Computed values

Nb$_2$VO$_5$ (space group #9) | r2SCAN+U | volume of the conventional unit cell 374.4 Å³ | number of atoms in the cell 32
RbSr$_2$AsI$_2$ (space group #164) | DFT (r2SCAN) | volume of the conventional unit cell 3105 Å³ | number of atoms in the cell 78
La2ZrTiIr2 (space group Ibam) | DFT (r2SCAN) | volume of the conventional unit cell 568.1 Å³ | number of formula units Z 4 | volume per atom 23.67 Å³
CoWN$_2$ (space group #186) | DFT (r2SCAN) (remark: not the ground state) | volume of the conventional unit cell (8 atoms) 83.07 Å³
Sr$_2$CaZn (space group #99) | DFT (r2SCAN) | volume of the conventional unit cell (4 atoms) 155.4 Å³
LuGaGeO5 (space group Pbam) | DFT (r2SCAN) | volume of the conventional unit cell 344.3 Å³ | number of formula units Z 4
BaMnSb$_2$ (space group #139) | r2SCAN+rVV10 | volume of the conventional unit cell 485.8 Å³ | number of formula units Z 4 | volume per atom 30.36 Å³
Zr$_4$NiPd (space group #97) | r2SCAN+rVV10 | volume of the conventional unit cell (12 atoms) 228.7 Å³
InAlO$_3$ (space group #12) | DFT (r2SCAN) | volume of the conventional unit cell (Z = 4) 235.6 Å³
CoVTe₄ (space group Cmmm, orthorhombic) | SevenNet-0 (machine-learned potential) | volume of the conventional unit cell (12 atoms) 303.3 Å³
fcc Nb | rev-vdW-DF2 | volume of the conventional unit cell 74.35 Å³ | number of atoms in the cell 4
FeRh$_2$ (space group #139) | DFT (r2SCAN) | volume of the conventional unit cell 79.98 Å³ | number of atoms in the cell 6
InAl$_3$Sb$_4$ (space group #8) | hybrid DFT (HSE06) | volume of the conventional unit cell 490.7 Å³ | number of formula units Z 2
Au$_2$CuSn (space group #160) | vdW-DF-cx | volume of the conventional unit cell (hexagonal axes, Z = 3) 227.9 Å³
CrSCl (space group #59) | r2SCAN+rVV10 | volume of the conventional unit cell 119.6 Å³ | number of atoms in the cell 6
Mg2CaBN3 (space group P63/mmc) | SevenNet-0 (machine-learned potential) | volume of the conventional unit cell 201.2 Å³ | number of atoms in the cell 14 | volume per atom 14.37 Å³
AgIn$_3$As$_2$Se$_2$ (space group #42) | r2SCAN+rVV10 | volume of the conventional unit cell (Z = 4) 894.1 Å³ | volume per atom 27.94 Å³
GaLuO3 (space group C2/m) | DFT (PBEsol) | volume of the conventional unit cell 259.9 Å³ | number of atoms in the cell 20
CdSn3S4 (space group P4/mmm) | DFT (r2SCAN) | volume of the conventional unit cell 188.4 Å³ | number of atoms in the cell 8
ScInTeSe (space group R3m) | r2SCAN+rVV10 | volume of the conventional unit cell (hexagonal axes) 334.0 Å³ | number of atoms in the cell 12
Na$_2$SiO$_3$ (space group #36) | DFT (r2SCAN) | volume of the conventional unit cell (24 atoms) 304.1 Å³ | volume per atom 12.67 Å³
BaSrZr$_2$O$_6$ (space group #123) | DFT (PBEsol) | volume of the conventional unit cell (10 atoms) 144.1 Å³
In2Ga2SbAs3 (space group P3m1) | SOGGA | volume of the conventional unit cell 212.8 Å³ | number of formula units Z 1
Ba2LuO3(O2) (space group Pmn21) | DFT (r2SCAN) | volume of the conventional unit cell (16 atoms) 271.4 Å³ | volume per atom 16.96 Å³
Pu$_2$Ga (space group #194) | DFT (r2SCAN) | volume of the conventional unit cell 146.4 Å³ | number of formula units Z 2
C4H12P10S8 (space group P-1) | r2SCAN+D3(BJ) | volume of the conventional unit cell (34 atoms) 557.1 Å³
MgTlO$_6$Cl (space group #149) | hybrid DFT (HSE06) | volume of the conventional unit cell 96.05 Å³ | number of formula units Z 1 | volume per atom 10.67 Å³
LaRhGe (space group #129) | DFT (r2SCAN) | volume of the conventional unit cell 132.2 Å³ | number of atoms in the cell 6 | volume per atom 22.04 Å³
Rb$_3$VSe$_4$ (space group #217) | rVV10 | volume of the conventional unit cell (16 atoms) 545.4 Å³
ordered HgS$_{0.8}$Te$_{0.2}$ (space group #119) | HISS | volume of the conventional unit cell 542.1 Å³ | number of atoms in the cell 20 | volume per atom 27.11 Å³
Fe$_6$GaSn (space group #187) | DFT (r2SCAN) | volume of the conventional unit cell 105.7 Å³ | number of atoms in the cell 8
PdSe (space group #135) | AM05 | volume of the conventional unit cell 938.9 Å³ | number of atoms in the cell 48